Computed values

According to DFT (r2SCAN), SrLaMnTaO6 (Pc) has a noncollinear stabilization energy relative to the most stable collinear configuration of 0.0 meV per magnetic atom, an energy gain of noncollinear order at fixed geometry of 0.0 meV per magnetic atom, a noncoplanar energy gain ΔE vs. the lowest collinear or coplanar spin arrangement of 0.0 meV per magnetic atom, a stabilization energy of the most stable spin configuration found, collinear or not, relative to the trial's own configuration of 0.0 meV per magnetic atom, a net magnetization per magnetic atom after relaxation of the spin directions of 0.00 Bohr magnetons and a μ₀M (noncollinearity allowed) of 0.00 T.